Computed values

compound  symmetry  method  result
CrSb2S4Br  C2/m  HSE06  theoretical bandgap in the monolayer limit 1.98 eV
tantalum platinum sulfide (Ta2PtS7)  C2/m  r²SCAN+rVV10  theoretical bandgap in the monolayer limit 0.24 eV; theoretical monolayer band gap with spin-orbit coupling 0.21 eV
intermetallic SrCu  R-3m  r²SCAN+rVV10  theoretical bandgap in the monolayer limit 0.00 eV
NiO2  R-3m  HSE06  theoretical bandgap in the monolayer limit 3.24 eV
HfNbSe4  C2/m  r²SCAN+rVV10  theoretical bandgap in the monolayer limit 0.00 eV
SnP2Se3S3  R3  HSE06  theoretical bandgap in the monolayer limit 1.69 eV